Simulation summary

r²SCAN+rVV10 gives Rh2BaSb (space group R-3m, rhombohedral) (remark: metallic, and in good metals electrons carry most of the heat) an electronic thermal conductivity by Wiedemann Franz at 300 K (r2SCAN) of 22 W/(m K), a bulk over shear modulus of 2.60, a longitudinal sound speed of 3.72 km/s, a transverse sound speed of 1.88 km/s, a mean sound speed of 2.10 km/s, a Debye temperature of 216 K and a minimum lattice thermal conductivity of 0.50 W/(m K).